DFT results

r2SCAN run on EuB6 (Pm-3m), (111) surface, ending in 3 B over Eu finished: sphere-integrated magnetic moment of the topmost europium atoms = 6.62 Bohr magnetons
r²SCAN+U run on tetragonal potassium trifluorochromate(II) (P4/mmm) finished: Cr quadrupolar coupling constant CQ (absolute value) = 34.2 MHz, highest Cr NQR frequency = 17.1 MHz
r2SCAN run on EuVO4 (I41/amd) finished: average Bader volume per Eu atom = 14.5 Å3, average Bader volume per V atom = 7.5 Å3, average Bader volume per O atom = 15.4 Å3
r2SCAN run on monoclinic La2CuSiN (P21/m) finished: average Bader volume per La atom = 22.3 Å3, average Bader volume per Cu atom = 16.3 Å3, average Bader volume per Si atom = 29.3 Å3, average Bader volume per N atom = 15.4 Å3